Task: estimate the MN15-L result for L12 TiAl3 (space group Pm-3m).
Answer: density of states within about 0.2 eV of the Fermi level 0.538 states/eV per atom and mean Fermi velocity 5.507 10⁵ m/s

Q: What does r2SCAN give for InAlF6 (space group R-3) (at 300 K)?
A: The lattice thermal conductivity within one 100 nm grain (a) is 3.8 W/(m K), the lattice thermal conductivity within one 100 nm grain (b) is 3.8 W/(m K) and the lattice thermal conductivity within one 100 nm grain (c) is 5.1 W/(m K).